DFT results

| Formula | Symmetry | System | Theory | Largest spin moment on one atom [μB] | Energy relative to the parallel start [meV per Mn atom] |
|---|---|---|---|---|---|
| GaMnCuS3 | P1, no. 1 | spiral order, spins rotating in 90° steps | WC | 4.273 | -10.43 |